Computed values

Within PBE+U, orthoferrite TmFeO3 is found to have a cell volume (20 atoms) of 226.0 Å³.
KYHf2O6 (space group P4/mmm) was studied in MACE-MPA-0 (machine-learned potential), where its unit cell volume equals 137.1 Å³, its number of formula units Z equals 1 and its volume per atom equals 13.71 Å³.
Within r²SCAN+rVV10, Cs2ScInF6 (space group Fm-3m, cubic) is found to have a cell volume V of 789.6 Å³ and a number of atoms in the cell of 40.
Ti2HfCN2 (space group P3m1, trigonal) was studied in PET-OMat-S (machine-learned potential), where its cell volume V (6 atoms) equals 63.49 Å³.
Within DFT-r2SCAN, Cs3Li2Br5 (space group Imm2, orthorhombic) is found to have a unit-cell volume of 686.0 Å³ and a number of formula units Z of 2.
SrCdCoF6 (space group P-31c, trigonal) was studied in r²SCAN+U, where its unit cell volume equals 277.4 Å³, its number of formula units Z equals 2 and its volume per atom equals 15.41 Å³.
Within DFT-r2SCAN, TiRhSi (space group P-62m) is found to have a volume of the unit cell (Z = 3) of 128.7 Å³.
Within PET-OMat-S (machine-learned potential), Mg5Hg3S4Se4 (space group R3m) is found to have a cell volume V (hexagonal axes) of 1267 Å³, a number of formula units Z of 3 and a volume per atom of 26.40 Å³.
Within DFT-PBEsol, CaAs3 (space group C2/m, monoclinic) is found to have a cell volume (16 atoms) of 355.3 Å³.
orthorhombic silicon(IV) sulfide (space group Ibam, orthorhombic) was studied in rev-vdW-DF2, where its unit cell volume equals 290.9 Å³ and its number of atoms in the cell equals 12.
LaCuS2 (space group P3m1) was studied in DFT-PBEsol, where its unit cell volume (Z = 1) equals 87.05 Å³.
Within r²SCAN+rVV10, Cu2MgSiTe4 (space group R-3m) is found to have a volume of the conventional unit cell (hexagonal axes) of 536.6 Å³ and a number of atoms in the cell of 24.
Within Tersoff (force field), ordered Si0.5Ge0.5 (space group P3m1, trigonal) is found to have a volume of the conventional unit cell of 127.7 Å³, a number of atoms in the cell of 6 and a volume per atom of 21.28 Å³.
Sc2C (space group P-3m1) was studied in DFT-PBEsol, where its cell volume (Z = 1) equals 52.65 Å³ and its volume per atom equals 17.55 Å³.
ScTaGa (space group P4/nmm) was studied in DFT-r2SCAN, where its cell volume V (6 atoms) equals 116.0 Å³.
Within LAK, willemite-II trisilicon tetranitride (space group I-43d, cubic) is found to have a unit cell volume (28 atoms) of 268.8 Å³.